Task: estimate the PBEsol result for Ba4Pt4CdZn2In (space group P222).
Answer: total spin moment per formula unit 0.00 μB

Task: estimate the r²SCAN result for YCl3 (space group P63/m).
Answer: total magnetic moment per formula unit 0.00 μB

Task: estimate the r2SCANh result for brownmillerite Sr2In2O5 (space group Ima2).
Answer: net magnetic moment 0.00 μB per formula unit

Q: What does r²SCAN give for monoclinic wolframite scandium niobate?
A: The magnetic moment per formula unit is 0.00 μB.

Q: What does r²SCAN give for half-Heusler DyPtBi (remark: 4f moments left out)?
A: The total spin moment is 0.00 μB per formula unit.

Q: What does r²SCAN give for thiospinel CuRh2S4?
A: The total spin moment is 0.00 μB per formula unit.

Task: estimate the r2SCAN+rVV10 result for Lu2HgSiO6 (space group P21/c).
Answer: net magnetic moment 0.00 μB per formula unit

Q: What does r2SCAN+U give for NaMnAsPO7 (space group P1)?
A: The magnetic moment is 0.00 μB/formula unit.

Q: What does PBEsol give for HfNbSi (space group Pnma)?
A: The net magnetic moment is 0.00 μB per formula unit.

Task: estimate the r²SCAN result for hexagonal Sc3In (space group P63/mmc).
Answer: total magnetic moment 1.9 μB/formula unit

Task: estimate the r²SCAN result for In12Ga4BiP15 (space group I-43m).
Answer: net magnetic moment per formula unit 0.00 μB

Task: estimate the PBEsol result for MnGaAl2 (space group I4/mmm) (remark: other calculations of this phase find no net moment).
Answer: net magnetic moment per formula unit 1.82 μB

Q: What does r2SCAN+rVV10 give for Sn4P3H (space group R-3m)?
A: The net magnetic moment per formula unit is 0.00 μB.

Task: estimate the LDA result for ZrIrHg (space group Cmcm).
Answer: net moment per formula unit 0.00 μB

Task: estimate the PBE result for Fe9Si4C2 (space group I-42m).
Answer: total spin moment 0.00 μB/formula unit

Q: What does r2SCAN+rVV10 give for GeTeSe (space group Cc)?
A: The total spin moment per formula unit is 0.00 μB.